Computed values

formula	symmetry	case	theory	remark	result
monoclinic SnIrP	P2₁/c, monoclinic	-	DFT-r2SCAN	-	cell volume per atom 19 Å^3/atom
tetragonal TiGeVO₆	P4₂nm, tetragonal	-	r2SCAN+U	-	maximum spin moment within an atomic sphere 0.81 Bohr magnetons; average spin splitting within 1 eV below the valence band maximum 0.011 eV; average spin splitting in the lowest 1 eV of unoccupied states 0.045 eV
melt-quenched amorphous Sb₇Te₄₃S₅₀	-	-	r2SCAN+rVV10	a learned potential made the glass	specific heat capacity in the harmonic approximation at 500 K 0.306 J/(g K); specific heat capacity in the harmonic approximation at 600 K 0.309 J/(g K)
orthorhombic AlLaO₃	Cmcm, orthorhombic	lanthanum-site vacancy, site 4a at 0 0 0	r2SCAN with HSE06 band edges	-	ZPL of the conduction-band-to-defect transition (initial charge state -2) 3.68 eV; Franck–Condon shift for electron capture at charge -2 1.35 eV; mean phonon energy ħω for electron capture at q = -2 55 meV; lower bound to the Huang-Rhys S factor for electron capture at a centre in charge state -2 24.6; classical barrier for nonradiative electron capture in the -2 charge state 1.00 eV; free-to-bound emission peak (radiative electron capture, initial q = -2) 2.33 eV
tetragonal RhLaP	I4₁md, tetragonal	-	MS-B86bl	-	E_form -1.3 eV per atom
tetragonal AgPd₉Cr₂	P4/mmm, tetragonal	-	DFT-r2SCAN	-	electric field gradient V_zz at Cr 0.71 ×10²¹ V/m²; asymmetry parameter η of the Cr EFG tensor 0.00; absolute value of the nuclear quadrupole coupling constant of chromium 2.57 MHz; highest nuclear quadrupole resonance frequency of chromium 1.29 MHz; electric field gradient V_zz at Ag 1.02 ×10²¹ V/m²; asymmetry parameter η of the Ag EFG tensor 0.00
rhombohedral NbCu₃Se₃S	R3m, rhombohedral	-	DFT-r2SCAN	-	bandgap pressure coefficient α_P -12.9 meV/GPa; theoretical change in band gap per unit volumetric strain 0.51 eV; theoretical change in the smallest direct energy gap per unit volumetric strain 0.76 eV; modulus of hydrostatic compression 39.7 GPa
hexagonal ordered NaTa₀.₅Nb₀.₅Se₂	P-6m2, hexagonal	-	DFT-r2SCAN	-	electron effective mass in the ab plane 0.77 m_0; electron effective mass along c 0.41 m_0
cubic AuPtY₂	Fm-3m, cubic	-	DFT-r2SCAN	-	unscreened plasma energy of the conduction electrons 5.97 eV; position of the lowest plasmon resonance 11.15 eV; −ε′/ε″ (633 nm) 0.68; α_s (opaque sample) 38 %; luminous transmittance of a 10 nm thick film 59 %; mean imaginary part of the interband dielectric function from 800 to 2500 nm 13
P63mc Ru7B3(0001) on R-3m CdCl2(0001)	-	-	r2SCAN+rVV10	-	shortest distance across the interface 2.45 Å; interface dipole Δ 0.600 eV
cubic Ni₃ScB	Pm-3m, cubic	double counting: fixed, bands: r2scan, kelvin: 600	r2SCAN+DMFT at 600 K with a fixed double counting, paramagnetic	-	band gap of the paramagnetic state from DMFT 0.0 eV; DFT+DMFT mass enhancement factor 1.23; Sommerfeld constant per formula unit calculated within DMFT 8.4 mJ/(mol K²); maximum single-axis long-lived local moment of the paramagnetic phase from DMFT 0.08 Bohr magnetons; largest single-axis instantaneous local moment from dynamical mean-field theory 1.00 Bohr magnetons
rhombohedral Hg₂PbTeO₆	R-3, rhombohedral	-	r2SCAN shifted to the HSE06 gap	-	theoretical absorption onset energy minus bandgap 0.59 eV; threshold energy for direct absorption of 10 per micrometer 2.98 eV; 589 nm absorption coefficient due to k-conserving transitions 0.00 per μm; theoretical maximum power conversion efficiency of a 0.5 μm thick solar cell from direct absorption 5.0 %
monoclinic CuLiCO₃	P2₁/c, monoclinic	hydrogen interstitial, in the growth that favours it most	r2SCAN with HSE06 band edges	-	formation energy (E_F = E_g/2) 1.50 eV
cubic TiMgF₆	Fm-3m, cubic	-	PET-MAD-S 1.6 (machine-learned potential)	-	B_0 81 GPa
monoclinic CdLiKO₂	C2/m, monoclinic	-	r2SCAN + SOC	-	SOC-induced valence-band spin splitting 0.00 meV; spin-splitting parameter α of the valence band 0.00 eV Å; CB spin splitting 0.00 meV; conduction band spin splitting parameter α_c 0.00 eV Å
TaNb15	Cmmm	-	DFT-r2SCAN	-	absorptive part of the interband relative permittivity at 0.5 eV 15; absorptive part of the interband relative permittivity at 0.75 eV 6.8; absorptive part of the interband relative permittivity at 1 eV 7.8; absorptive part of the interband relative permittivity at 1.25 eV 11; absorptive part of the interband relative permittivity at 1.5 eV 13; absorptive part of the interband relative permittivity at 2 eV 17
rhombohedral BaSeF₆	R-3m, rhombohedral	free holes	HSE06 + SOC	-	absolute Seebeck coefficient S(T = 900 K) at doping level N = 1e+18 cm⁻³ 798 uV/K; absolute Seebeck coefficient S(T = 900 K) at doping level N = 1e+19 cm⁻³ 600 uV/K; absolute Seebeck coefficient S(T = 900 K) at doping level N = 1e+20 cm⁻³ 402 uV/K; absolute Seebeck coefficient S(T = 900 K) at doping level N = 1e+21 cm⁻³ 205 uV/K
MnMoO3(SeO3)·H2O	P-1	-	r2SCAN+U	-	Curie–Weiss θ -11 K
(0 0 1) triclinic Pd₃As₂O₈ surface	P-1, triclinic	top layer O, then PdO	DFT-r2SCAN	-	theoretical electronic band gap of the surface 0.66 eV
rhombohedral ordered GeTe₀.₅Se₀.₅	R3m, rhombohedral	free holes	HSE06 + SOC	-	absolute Seebeck coefficient S(T = 600 K) at doping level N = 1e+18 cm⁻³ -30 uV/K; absolute Seebeck coefficient S(T = 600 K) at doping level N = 1e+19 cm⁻³ 242 uV/K; absolute Seebeck coefficient S(T = 600 K) at doping level N = 1e+20 cm⁻³ 122 uV/K; absolute Seebeck coefficient S(T = 600 K) at doping level N = 1e+21 cm⁻³ 42 uV/K
orthorhombic NbZrHf₆	Amm2, orthorhombic	-	DFT-r2SCAN	-	ρ × λ (worst axis) 26.1 ×10⁻¹⁶ Ω m²
orthorhombic Au₃AgLa₃	Imm2, orthorhombic	-	DFT-r2SCAN	-	5d orbital population per La atom (occupied states) 2.2; La 5d-band center vs. E_F (occupied states) -2.29 eV; 4f orbital population per La atom (occupied states) 0.2; La 4f-band center vs. E_F (occupied states) -2.29 eV; 4d orbital population per Ag atom (occupied states) 9.7; Ag 4d-band center vs. E_F (occupied states) -5.20 eV
cubic PoO₂	Fm-3m, cubic	nitrogen incorporated on the oxygen sublattice, in the growth that favours it most	r2SCAN with HSE06 band edges	-	defect formation energy ΔH_D,q (q = +3, E_F = E_V) -0.29 eV; defect formation energy ΔH_D,q (q = +2, E_F = E_V) 0.90 eV; defect formation energy ΔH_D,q (q = 0, E_F = E_V) 3.87 eV; defect formation energy ΔH_D,q (q = -1, E_F = E_V) 4.55 eV
monoclinic TaLi₅O₅	C2/m, monoclinic	magnesium incorporated on the lithium sublattice, site 4i at 0.29 0 0.15, in the growth that favours it most	r2SCAN with HSE06 band edges	further charges may be stable	defect formation energy ΔH_D,q (q = +1, E_F = E_V) -3.62 eV; defect formation energy ΔH_D,q (q = 0, E_F = E_V) 1.08 eV
Zr3O3N2	Cmc21	-	DFT-r2SCAN	-	spontaneous polarization 43.3 μC/cm2; upper-bound estimate of the polarization reversal barrier E_b 121 meV atom⁻¹; upper bound to the double-well depth of the polar distortion 121 meV atom⁻¹; upper bound on the ideal switching field 48.2 MV/cm; excess energy of the non-polar reference phase over the polar crystal 121 meV atom⁻¹
orthorhombic Zn₃Nd	Pnma, orthorhombic	-	DFT-r2SCAN	-	second-order elastic constant C11 88.3 GPa; second-order elastic constant C12 57.4 GPa; second-order elastic constant C13 51.7 GPa; second-order elastic constant C22 135 GPa; second-order elastic constant C23 37.5 GPa; second-order elastic constant C33 118 GPa
orthorhombic Al₂BP₃	Imm2, orthorhombic	+0.75% biaxial strain in the (001) plane	MACE-MPA-0 (machine-learned potential)	-	total energy per atom referenced to zero strain 0.716 meV atom⁻¹; average in-plane stress (σ_xx + σ_yy)/2 (tensile > 0) 0.861 GPa
orthorhombic Mo₆Nb₄TiTa	Cmmm, orthorhombic	1 + 1 superlattice	OFR2	-	theoretical electronic band gap 0.0 eV
tetragonal Nb₄TaC₄	I4/m, tetragonal	selenium interstitial	DFT-r2SCAN	-	net cell magnetic moment change ΔM for one added Se atom 0.00 Bohr magnetons
AlP(110) covered by Ca(110)	-	-	r2SCAN+rVV10	this method failed a lab check: work of separation	interfacial work of separation 2.01 J m-2
rhombohedral ordered Zr₀.₂₅Ti₀.₇₅S₂	R-3m, rhombohedral	-	r2SCAN+rVV10	-	theoretical electronic band gap 0.3 eV
monoclinic Ni₃YP₂	C2/m, monoclinic	-	DFT-r2SCAN	-	ρ × λ (worst axis) 33.6 ×10⁻¹⁶ Ω m²